Calculated properties

With PBEsol, we obtain for SrBaP₄O₁₂ (P2/m, no. 10) a unit cell volume (18 atoms) of 205.9 Å³.
With r²SCAN+rVV10, we obtain for NbMnFe2Sn8 (P422) a cell volume V (Z = 1) of 244.2 Å³.
Calculations on YKS₂ (R3̄m, no. 166) with PBE yield a volume of the conventional unit cell (hexagonal axes, Z = 3) of 314.2 Å³ and a volume per atom of 26.18 Å³.
With optB88-vdW, we obtain for C54 TiSi₂ a volume of the conventional unit cell (24 atoms) of 347.2 Å³.
With PET-OMAD-S (machine-learned potential), we obtain for Li₃As (P6₃/mmc, no. 194) a unit cell volume (8 atoms) of 125.9 Å³.
With rigid-ion Morse (force field), we obtain for SrBa₃O₄ (Pm3̄m, no. 221) a unit cell volume of 159.6 Å³ and a number of atoms in the cell of 8.
Calculations on antifluorite Li2Se (Fm-3m) with PBEsol yield a cell volume V of 210.3 Å³ and a number of atoms in the cell of 12.
With r2SCAN, we obtain for ilmenite AgSbO₃ (R3̄, no. 148) a conventional cell volume (hexagonal axes, 30 atoms) of 414.0 Å³.
Calculations on CaLi₂I₄ (C2/m, no. 12) with rev-vdW-DF2 yield a conventional cell volume of 502.2 Å³ and a number of atoms in the cell of 14.
Calculations on In3Ga2PAs4 (Imm2) with PET-OMat-S (machine-learned potential) yield a conventional cell volume of 531.8 Å³, a number of formula units Z of 2 and a volume per atom of 26.59 Å³.
With LDA, we obtain for SnSi₂ (P3̄m1, no. 164) a cell volume (Z = 2) of 139.9 Å³ and a volume per atom of 23.32 Å³.
With PBEsol, we obtain for Ag₃AuLa₃ (Imm2, no. 44) a unit-cell volume of 357.8 Å³ and a number of atoms in the cell of 14.